Calculated properties

Crystal; Symmetry; Theory; Remark; Adsorption energy of OH by RPBE [eV]
Sr2Au6Zn3; No. 167; RPBE; −0.50 eV on another face; -0.78